Eu<sub>2</sub>Y<sub>2</sub>Se<sub>5</sub> (Cmcm, No. 63); r²SCAN; unit cell volume: 1011 Å³; number of formula units Z: 4
Cs<sub>2</sub>CaCdBr<sub>6</sub> (Fm-3m, No. 225); mBEEF; unit cell volume: 1478 Å³; number of formula units Z: 4